{"compound": "amorphous Si58B42 oxide", "method": "r2SCAN+rVV10", "remark": "a learned potential made the glass; the cells have voids", "mass density [g/cm³]": 2.08}
{"compound": "CaCuAs", "space_group": "P63/mmc", "method": "DFT (r2SCAN)", "ρ [g/cm³]": 4.99, "energy above the lowest-energy combination of other phases [meV atom⁻¹]": -92, "cohesive energy of the solid [eV/atom]": 3.90}
{"compound": "Fe2AlSi", "space_group": "P21", "method": "DFT (r2SCAN)", "ρ [g/cm³]": 5.84, "energy above the lowest-energy combination of other phases [meV atom⁻¹]": 43, "cohesive energy of the solid [eV/atom]": 4.63, "D(EF) [per eV per atom]": 0.35}
{"compound": "BaIrAs2", "space_group": "R-3m", "method": "DFT (r2SCAN)", "ρ [g/cm³]": 8.768, "mean NN distance [angstrom]": 2.726, "a-axis length [angstrom]": 4.165, "unit cell dimension c [angstrom]": 18.13, "average distance from the Ir site to its 6 nearest neighbors [angstrom]": 2.563}
{"compound": "ordered HgS0.25Te0.75", "space_group": "Pmm2", "method": "DFT (r2SCAN)", "ρ [g/cm³]": 7.671, "mean NN distance [angstrom]": 2.712, "a-axis length [angstrom]": 4.540, "lattice constant b [angstrom]": 9.105, "unit cell dimension c [angstrom]": 6.374, "average distance from the Hg site to its 4 nearest neighbors [angstrom]": 2.780}
{"compound": "Ca6GeO8", "space_group": "Fm-3m", "method": "DFT (r2SCAN)", "ρ [g/cm³]": 3.497, "mean NN distance [angstrom]": 2.177, "a-axis length [angstrom]": 9.427, "average distance from the Ca site to its 6 nearest neighbors [angstrom]": 2.378}
{"compound": "amorphous Al30.1Nb7.1O62.8", "method": "r2SCAN+rVV10", "remark": "a learned potential made the glass", "mass density [g/cm³]": 3.665, "tensile modulus [GPa]": 144.390, "mean cation coordination number": 4.838, "average bond length [angstrom]": 1.854, "formation energy per atom [eV/atom]": -3.137}
{"compound": "C12H8FeMoN2O4", "space_group": "P21/m", "method": "r2SCAN+rVV10", "ρ [g/cm³]": 2.30}